formula  space group  case  functional  surface electron affinity χ [eV]  expt.
chalcopyrite copper gallium diselenide (101)  I-42d, No. 122  Se termination above Ga, Se and Ga, from the bulk band edges  r2SCAN  4.55  CuGaSe2 (I-42d): surface electron affinity 4 eV
layered perovskite TiLaNaO4 (100)  -  9.4 Å film  LDA  2.60  -